Calculated properties

phonons alone in PBEsol, at 300 K gives ScZr₂Te₄ in C2/m, No. 12 a 300 K mean free path of conduction electrons of 3.0 nm.